Simulation summary

RhYGe (space group Pnma, orthorhombic) by r²SCAN -> superconducting temperature at other mu star (0.10) 0.47 K, superconducting temperature at other mu star (0.16) 0.00 K
monoclinic double perovskite NbYSr2O6, (112) slab by r²SCAN -> surface ionization energy 5.8 eV
Ca2Ni0.75Co0.25WO6 (space group P2_1/c, monoclinic), statistically disordered mixed crystal by r²SCAN+U -> mixing energy 0.2 meV/atom, interaction parameter 0.008 eV per shared site, density 6.03 g/cm³, volume above Vegard's law 0.0 %
Ba3Si2As4 (space group C2/c, monoclinic), Ge substitutional on As, site 8f at 0.25 0.2 0.29, in the growth that favours it most by r²SCAN+rVV10 with HSE06 band edges -> formation energy with Fermi level in mid gap 1.18 eV